Simulation summary

1. orthorhombic B1 Mn1 O1 P1 (Pmc2$_1$): r2SCAN meta-GGA (remark: has imaginary modes) phonon ω$_{min}$ (imaginary modes negative) -140 cm-1
2. tetragonal Ba1 Fe1 La1 O4 (I4mm): r²SCAN+U (remark: has imaginary modes) phonon ω$_{min}$ (imaginary modes negative) -72 cm-1, maximum phonon wavenumber 690 cm-1, highest zone-centre LO frequency 628 cm-1
3. Y2BiWO8 (Cmmm): r2SCAN meta-GGA (remark: has imaginary modes) phonon ω$_{min}$ (imaginary modes negative) -472 cm-1
4. orthorhombic Fe1 Mn2 O5 (Cmcm): r²SCAN+U (remark: has imaginary modes) phonon ω$_{min}$ (imaginary modes negative) -223 cm-1
5. tetragonal In1 P1 Te4 (P$\bar{4}$2c): r²SCAN+rVV10 (remark: has imaginary modes) phonon ω$_{min}$ (imaginary modes negative) -19 cm-1, maximum phonon wavenumber 351 cm-1, highest zone-centre LO frequency 349 cm-1
6. monoclinic As1 Cu1 O5 Sn1 (C2/c): r2SCAN meta-GGA (remark: has imaginary modes) phonon ω$_{min}$ (imaginary modes negative) -86 cm-1
7. hexagonal CuSe: r2SCAN meta-GGA (remark: has imaginary modes) phonon ω$_{min}$ (imaginary modes negative) -42 cm-1, maximum phonon wavenumber 275 cm-1
8. tetragonal Ag2 F6 Ir1 (P4$_2$/mnm): r2SCAN meta-GGA (remark: has imaginary modes) phonon ω$_{min}$ (imaginary modes negative) -644 cm-1, maximum phonon wavenumber 577 cm-1
9. monoclinic O4 P1 Sb1 (P2$_1$/m): r²SCAN+rVV10 (remark: has imaginary modes) phonon ω$_{min}$ (imaginary modes negative) -43 cm-1, maximum phonon wavenumber 1193 cm-1, highest zone-centre LO frequency 1193 cm-1
10. tetragonal Au1 B1 F5 (P4/n): r2SCAN meta-GGA (remark: has imaginary modes) phonon ω$_{min}$ (imaginary modes negative) -120 cm-1, maximum phonon wavenumber 1118 cm-1, highest zone-centre LO frequency 1117 cm-1
11. trigonal Ba3 O9 Te2 Zn1 (P$\bar{3}$m1): r2SCAN meta-GGA (remark: has imaginary modes) phonon ω$_{min}$ (imaginary modes negative) -692 cm-1
12. orthorhombic F5 Mn1 (Pnma): r²SCAN+U+rVV10 (remark: has imaginary modes) phonon ω$_{min}$ (imaginary modes negative) -53 cm-1, maximum phonon wavenumber 775 cm-1, highest zone-centre LO frequency 775 cm-1